{"compound": "GaAl3B2As5P", "space_group": "Cm", "method": "PET-OMat-S (machine-learned potential)", "volume of the conventional unit cell [Å³]": 469.9, "number of formula units Z": 2, "volume per atom [Å³]": 19.58}
{"compound": "Au1 Y1 Zn4", "space_group": "P-6m2, No. 187", "method": "r²SCAN", "volume of the conventional unit cell [Å³]": 103.6, "number of formula units Z": 1, "volume per atom [Å³]": 17.27}
{"compound": "Ni5 Rh4", "space_group": "I4/mmm, No. 139", "method": "r²SCAN", "volume of the conventional unit cell [Å³]": 220.3, "number of formula units Z": 2}
{"compound": "TlI-type silver monochloride", "method": "LDA", "volume of the conventional unit cell (8 atoms) [Å³]": 148.6, "volume per atom [Å³]": 18.57}